Simulation summary

[OFR2] Sc3CoPt2 (P4/mmm) (remark: another spin order may be lower): total spin moment = 0.85 μB per formula unit
[r2SCAN+rVV10] Sr3GeS4 (R3m): magnetic moment = 0.00 μB/formula unit
[r2SCAN+rVV10] NbNiIn (F-43m): magnetic moment = 0.00 μB per formula unit
[DFT (r2SCAN)] MgMnS₄ (P2₁/c): magnetic moment = 0.00 μB per formula unit
[BLYP] Cr₄AlS₈ (F4̄3m): magnetic moment = 0.98 μB per formula unit
[DFT-PBE] MgPt₈Ag (Pm): total spin moment = 0.00 μB per formula unit
[DFT (r2SCAN)] LiPtCu₆ (Fm3̄m): total spin moment = 0.00 μB per formula unit
[optB88-vdW] TiCoRhAl (I4̄m2) (remark: another spin order may be lower): net magnetic moment = 0.90 μB per formula unit
[optB86b-vdW] AsS₂ (C2/m): total spin moment = 0.00 μB/formula unit
[DFT (r2SCAN)] TiTaRe (I4mm): total spin moment = 0.00 μB per formula unit
[r2SCAN+rVV10] KBr₂F (P4/mmm): net magnetic moment = 0.00 μB per formula unit
[r2SCANh] TlGa₁₅N₁₆ (Im3̄m): total spin moment per formula unit = 0.00 μB